Calculated properties

Within PBEsol, ZrGeTe in P4/nmm is found to have a conventional cell volume of 126.4 Å³ and a number of atoms in the cell of 6. Zn8Te3Se5 in Cm was studied in r2SCAN+rVV10, where its unit-cell volume (32 atoms) equals 795.1 Å³. magnesium germanium nitride (MgGeN2) in R-3m was studied in PET-OMat-S (machine-learned potential), where its unit cell volume (hexagonal axes) equals 116.5 Å³ and its number of formula units Z equals 3. molybdenum hemicarbide (Mo2C) in P-31m was studied in r²SCAN, where its volume of the conventional unit cell equals 112.0 Å³ and its number of formula units Z equals 3. Au2CuSi in P4/mmm was studied in r²SCAN, where its unit cell volume (Z = 1) equals 61.79 Å³ and its volume per atom equals 15.45 Å³. CuAg3Cd2Ge2Te8 in C2 was studied in PET-MAD-S 1.6+D3(BJ) (machine-learned potential), where its volume of the unit cell equals 984.4 Å³ and its number of formula units Z equals 2. Within r²SCAN, K3YOs2O9 in P-3m1 is found to have a unit cell volume (Z = 1) of 195.8 Å³. 4H-metallic silver was studied in r²SCAN, where its unit cell volume (4 atoms) equals 69.25 Å³.